Calculated properties

| Formula | Symmetry | Theory | Result |
|---|---|---|---|
| MnFeNi6 | P4/mmm | DFT (PBEsol) | current-weighted carrier mean free path ℓ (300 K) 45 nm; conductivity spin polarization (σ_maj − σ_min)/(σ_maj + σ_min) 84 % |
| CrPt8 | I4/mmm | DFT (PBEsol) | current-weighted carrier mean free path ℓ (300 K) 6.0 nm; conductivity spin polarization (σ_maj − σ_min)/(σ_maj + σ_min) -20 % |
| EuAu2Al2 | P4/nmm | DFT (PBEsol) | current-weighted carrier mean free path ℓ (300 K) 5.5 nm; abs((j_↑ − j_↓)/(j_↑ + j_↓)) 0.0 % |